tetragonal Al2GeSe (No. 122) by r2SCAN → Al 3p electron count per atom (filled states) 1.7, Ge 4s electron count per atom (filled states) 1.2, Ge 4s-band center vs. VBM (occupied states) -8.21 eV, Ge 4p electron count per atom (filled states) 3.3, Ge 4p-band center vs. VBM (occupied states) -1.75 eV, Se 4p electron count per atom (filled states) 4.5
trigonal Cs2RbBi2Cl9 (cesium rubidium bismuth chloride) (No. 150) by r2SCAN+rVV10 shifted to the HSE06 gap → E_onset (direct absorption, α = 1/μm) 3.96 eV, computed offset of the absorption onset above the band gap 0.03 eV, E_onset (direct absorption, α = 10/μm) 4.24 eV, direct optical absorption coefficient α at λ = 589 nm 0.00 per μm, maximum theoretical PV efficiency for a 0.5-micrometer-thick absorber (direct absorption only) 0.0 %
trigonal AgAuNb2Se4 (silver gold niobium selenide) (No. 164) by r2SCAN → ρλ along the worst axis 157 ×10⁻¹⁶ Ω m²
monoclinic Au2TiTe3 (gold titanium telluride) (No. 12) by r2SCAN+rVV10 → convex hull distance ΔE_hull 67 meV atom⁻¹, energy of cohesion 3.72 eV per atom, mass density 8.94 g/cm^3, ΔH_f (incl. SOC) -0.370 eV per atom
cubic Sr-Y-Ir compound SrYIr4 (No. 216) by LDA (VWN) → electronic DOS in a window of about ±0.4 eV centered on the Fermi energy 0.795 states/eV per atom
Na2Cr2TiTe6 (C2/m) by r2SCAN+rVV10 → Te 5p electron count per atom (filled states) 4.6, occupied Te 5p band center relative to the Fermi level -3.01 eV
M'-type TaDyO4, at T = 600 K by r2SCAN → 50% thermal conductivity accumulation frequency at 100 nm grain size 84 cm⁻¹, 90% thermal conductivity accumulation frequency at 100 nm grain size 441 cm⁻¹
cubic Fr2LiGdBr6 (francium lithium gadolinium bromide) (No. 225) by r2SCAN+rVV10 → highest Br NQR frequency 35.1 MHz
CaMgPdGe2 (I-4m2) by r2SCAN → E_form -0.6 eV per atom
trigonal Mg2AgB3 (magnesium silver boride) (No. 164) by r2SCAN → mass density 4.46 g/cm^3, E_hull (compound itself excluded from the hull) 38 meV atom⁻¹, energy of cohesion 4.29 eV per atom, DOS(E_F) 0.20 per eV per atom
rhombohedral Pd3Tl2S2 (palladium thallium sulfide) (No. 166), neutral antisite sulfur on the thallium sublattice (6-fold site), 28-atom host supercell by r2SCAN → average displacement of first-nearest-neighbor atoms away from the defect site -0.182 Å, largest host-atom relaxation distance 0.271 Å
Ti4Nb4Sn3 (I4/mmm) by r2SCAN → shortest Ti–Nb bond length 2.82 Å, shortest Nb–Sn bond length 2.92 Å, shortest Ti–Sn bond length 2.93 Å
tetragonal La-Zn-In compound La2Zn7In (No. 115) by r2SCAN → orbital-resolved DOS at E_F for La 5d (eV⁻¹ per La atom) 1.48, orbital-resolved DOS at E_F for La 4f (eV⁻¹ per La atom) 0.10, orbital-resolved DOS at E_F for Zn 3d (eV⁻¹ per Zn atom) 0.012, orbital-resolved DOS at E_F for In 5s (eV⁻¹ per In atom) 0.024, orbital-resolved DOS at E_F for In 5p (eV⁻¹ per In atom) 0.43
tetragonal InAlSb2 (indium aluminum antimonide) (No. 115), (001) surface, terminated by a half-occupied layer of In, with Sb beneath, from the bulk band edges by HSE06 → surface electron affinity 3.4 eV
tetragonal AuInSe2 (gold indium selenide) (No. 121) by r2SCAN+rVV10 → constant-volume specific heat (Cv, 298 K) 0.204 J/g·K
Al2SSe2 (Cc), -0.5% uniaxial strain along [001] by DD-RSH-CAM → computed smallest valence-to-conduction band gap at the same k-point 4.199 eV
monoclinic La-Mg-Ag compound LaMg9Ag3 (No. 12) by r2SCAN → plasma frequency 3.93 eV, rms Fermi velocity ⟨v_F²⟩^(1/2) 5.15 ×10⁵ m/s, product of electrical resistivity ρ and carrier mean free path λ 18.2 ×10⁻¹⁶ Ω m², minimum plasma frequency 3.61 eV, maximum plasma frequency 4.33 eV, ρ × λ (best axis) 16.7 ×10⁻¹⁶ Ω m²
monoclinic K3SiTe3 (No. 12) by r2SCAN and r2SCAN+rVV10 → high-frequency relative permittivity 4.56, ε_ion 3.32, optical index n 2.13, linear birefringence 0.089, R (below E_g) 0.131, clamped-ion polarisability 33.2 Å³ per formula unit
monoclinic Al5O6 (aluminum oxide) (No. 11) by r2SCAN → E_form -2.8 eV per atom
amorphous In16Te84 by r2SCAN+rVV10 → ρ 5.740 g/cm^3, elastic modulus 20.366 GPa, average number of nearest neighbors per atom 2.760, average bond distance 2.866 Å, E_form -0.053 eV per atom
tetragonal LiHf3N4 (lithium hafnium nitride) (No. 139) by r2SCAN → reflectance difference between polarizations at 633 nm 13 points, mean interband contribution to Im ε between 800 and 2500 nm 4.7, mean absorption cross section per unit volume of a small sphere in water at wavelengths from 700 to 1350 nm 29.6 μm² per μm³, mean absorption cross section per unit volume of a small sphere in water at wavelengths from 400 to 700 nm 9.0 μm² per μm³
N in place of Si at the interface of C54-TiSi2(111) on Si(001), 1.12×10¹⁴ per cm² by r2SCAN (remark: another sort of site lies lower; an idealized interface; this method failed its lab check) → energy of the substitutional solute in the first atomic layer on the Si side, relative to the primary interface site 0.00 eV, ΔE of X_Si in the first C54-TiSi2 atomic layer vs. the main interface site 0.46 eV, energy of the impurity on an interstitial site within the C54-phase TiSi2 interior, measured from the main interface site 2.14 eV, segregation-profile energy at the Si site in the bulk-like region of C54-TiSi2, zero at the main interface site 2.95 eV
tetragonal MnHfSnO6 (manganese hafnium tin oxide) (No. 102) by HSE06 → high-frequency relative permittivity 5.15, optical index n 2.27, linear birefringence 0.135, R (below E_g) 0.151, clamped-ion polarisability 14.1 Å³ per formula unit
tetragonal ZrMnCoSi2 (zirconium manganese cobalt silicide) (No. 119) by r2SCAN → CIE L* 77, colour parameter a* 1, CIE 1976 b* coordinate 6, C* (CIELAB color) 6
triclinic Nb2MoO8 (niobium molybdenum oxide) (No. 1) by r2SCAN (remark: has imaginary modes) → wavenumber of the most imaginary phonon mode -62 cm⁻¹, upper limit of the phonon spectrum 1047 cm⁻¹, maximum ω_LO(Γ) 994 cm⁻¹
tetragonal SnCd3Se2Te2 (No. 99) by r2SCAN → mass density 6.745 g/cm^3, mean NN distance 2.873 Å, lattice constant a 4.225 Å, c 11.98 Å, average of the 6 shortest interatomic distances from the Cd site 2.991 Å
tetragonal NbTiGe2As2 (No. 99) by r2SCAN → interband part of Im ε(ω) at a photon energy of 0.5 eV 30, interband part of Im ε(ω) at a photon energy of 0.75 eV 21, interband part of Im ε(ω) at a photon energy of 1 eV 17, interband part of Im ε(ω) at a photon energy of 1.25 eV 16, interband part of Im ε(ω) at a photon energy of 1.5 eV 12, interband part of Im ε(ω) at a photon energy of 2 eV 20
trigonal Ga2Ce2IBr (No. 156) by r2SCAN+rVV10 → net magnetization 0.2 Bohr magnetons per atom
CaGeTe2 (R-3m) by r2SCAN+rVV10 → shear modulus G 31 GPa, Young's modulus E 77 GPa
cubic CoZr6Cl15 (cobalt zirconium chloride) (No. 229) by r2SCAN → Co 3d electron count per atom (filled states) 7.7, Co 3d-band center vs. VBM (occupied states) -2.02 eV, Zr 4d electron count per atom (filled states) 2.7, Cl 3p electron count per atom (filled states) 5.4, Cl 3p-band center vs. VBM (occupied states) -4.08 eV
monoclinic TlSe2Cl6 (No. 15) by r2SCAN+rVV10 → average partial charge on thallium by Bader partitioning 0.79 e, average partial charge on selenium by Bader partitioning 0.84 e, average partial charge on chlorine by Bader partitioning -0.41 e
orthorhombic Sc-Mn-Ga compound Sc3MnGa2 (No. 65) by r2SCAN → magnitude of e²qQ/h at the Ga site 5.60 MHz, highest Ga NQR frequency 2.89 MHz